* AgMn2InSe4 in #121: r²SCAN+rVV10 and HSE06 (remark: signs depend on the cell's orientation) piezoelectric constant d14 -10.0 pC/N, piezoelectric constant d36 -7.9 pC/N